Formula; Symmetry; Method; Volume [Å³ per atom]
ZnIn; Pm-3m; DFT-r2SCAN; 20.7